Calculated properties

[r2SCAN+rVV10] orthorhombic Pt3Mn2TiSb3 in No. 44: energy of formation = -0.70 eV per atom
[DFT (r2SCAN)] cubic SnMgCs2Br6 in No. 225: energy of formation = -1.61 eV per atom
[PET-OMAD, anharmonic (SCPH), at 300 K (on a structure that the potential relaxed and DFT didn't)] cubic ScCsO2 in No. 227, temperature: 300: volume at 300 K by SCPH in a learned potential = 21.88 Å³ per atom
[r2SCAN+rVV10] trigonal Zn3Li3Si in No. 164: net moment = 0.00 μB per atom
[GW (G0W0@PBE)] zinc blende aluminum arsenide: calculated band gap = 2.05 eV [observed: band gap 2.15 eV (zincblende, 298 K)]
[DFT (r2SCAN)] tetragonal lanthanum tetraboride in No. 127: density = 5.39 g/cm³, energy above competing phases = -28 meV/atom, cohesive energy = 6.36 eV/atom, states at Fermi level = 0.11 per eV per atom [observed: density 5.44 g/cm³ (UB4 type, X-ray density)]
[r2SCAN+rVV10] Cs2NiSb2 in Cmmm (remark: the magnetic order is undecided): largest atomic moment = 0.46 μB, magnetisation = 0.00 T, size of the spin polarisation at Fermi level = 0.0 %, lead of parallel spins over the best other order = -3 meV per magnetic atom
[DFT (r2SCAN)] monoclinic europium orthosilicate: density = 6.79 g/cm³, energy above competing phases = -53 meV/atom, cohesive energy = 6.14 eV/atom [observed: density 6.67 g/cm³ (monoclinic, single crystal, 293 K)]
[rev-vdW-DF2] germanium selenide, two-dimensional (2D) nanosheet, bilayer, one layer rotated by 180°, Ge at the hollow site: binding energy of the two layers = 0.236 J/m²
[hybrid DFT (HSE06)] tetragonal CaAg2SiSe4 in No. 121: net moment = 0.00 μB per atom
[DFT (PBEsol)] Zr2NbNiSi4 in Pm (remark: doubtful: it includes the strain energy of another functional's geometry): energy of formation = -0.66 eV per atom
[PBEsol+SOC] trigonal AlBPSb in No. 156, uniaxial strain ∥ [0001]: +2.4%, transverse dimensions constant: energy relative to the unstrained cell = 7.346 meV/atom, uniaxial stress, positive in tension = 4.982 GPa